DFT results

Co3PdNi (001) surface in No. 63, thickness t = 4.0 Å | PBEsol+DMFT | electronic specific heat coefficient: 137.30 mJ/(mol K²)
ZrPdIn in No. 63 | PBEsol+DMFT | electronic specific heat coefficient: 4.440 mJ/(mol K²)
ZrNiGe4 in P4/mmm | PBEsol+DMFT | electronic specific heat coefficient: 7.080 mJ/(mol K²)
Hf2Ta2NbC5 (001) surface in No. 139, thickness t = 11.2 Å | PBEsol+DMFT | electronic specific heat coefficient: 7.17 mJ/(mol K²)
TaFeRhZn in F-43m | PBEsol+DMFT | electronic specific heat coefficient: 1.776 mJ/(mol K²)
V4CrCo3 in P4/mmm, +2% biaxial strain in the (001) plane | PBEsol+DMFT | electronic specific heat coefficient: 67.184 mJ/(mol K²)
MnB4 in No. 58 | PBEsol+DMFT | electronic specific heat coefficient: 8.850 mJ/(mol K²)
TiCrIr6 in No. 123 | PBEsol+DMFT | electronic specific heat coefficient: 18.520 mJ/(mol K²)